DFT results

r2SCAN run on SrNbGe3 [P63/mmc, No. 194] finished: unit cell volume = 212.4 Å³, number of atoms in the cell = 10
PBEsol run on Ag2CrInO4 [C2/m, No. 12] (remark: not the ground state) finished: unit cell volume = 209.5 Å³, number of formula units Z = 2
HSE06 run on Mg5In [Amm2, No. 38] finished: unit cell volume = 274.6 Å³, number of formula units Z = 2
r2SCAN run on ZrGe2 [Cmcm] finished: unit cell volume (12 atoms) = 219.1 Å³
MACE-MPA-0 (machine-learned potential) run on Mn2Fe2PdPt [P2/m, No. 10] (remark: not the ground state) finished: unit cell volume (6 atoms) = 82.05 Å³
PBEsol run on Fe3Cu [P63/mmc] finished: unit cell volume (8 atoms) = 85.80 Å³
r2SCAN run on Ba2(BO3)Br [P-3m1, No. 164] finished: unit cell volume = 293.4 Å³, number of formula units Z = 2
vdW-DF3-opt1 run on BSi2P [I-42d] finished: unit cell volume = 244.0 Å³, number of formula units Z = 4
PBEsol run on Li4NbO4 [I4/m, No. 87] finished: unit cell volume = 189.8 Å³, number of atoms in the cell = 18
r2SCAN run on Hg5SnSe4Te2 [Pmm2] finished: unit cell volume = 319.1 Å³, number of formula units Z = 1
r2SCAN run on RbBiIn2O6 [R-3] finished: unit cell volume (hexagonal axes) = 567.3 Å³, number of formula units Z = 3
PET-OMat-S (machine-learned potential) run on Ru4Co [Immm, No. 71] finished: unit cell volume = 132.2 Å³, number of formula units Z = 2, volume per atom = 13.22 Å³